Calculated properties

At the r²SCAN+rVV10 level, C8H6Br2CuN2 (C2/m) shows a net magnetization of 0.00 μB/atom.
According to r²SCAN+U, AlBaO5U (C2/c) has a net magnetization of 0.00 μB/atom.